{"formula": "MgSc2In", "sg": "Cmcm", "xc": "PET-OMAD-S (machine-learned potential)", "remark": "without LO-TO splitting", "ω_max(Γ) [cm-1]": 275}
{"formula": "monoclinic Ta3Te4S2", "sg": "#12", "xc": "r2SCAN+rVV10", "elastic modulus c44 [GPa]": 36.7, "elastic modulus c55 [GPa]": 22.3, "elastic modulus c66 [GPa]": 25.7, "elastic modulus c15 [GPa]": 5.8, "elastic modulus c25 [GPa]": 6.0, "elastic modulus c35 [GPa]": 30.4}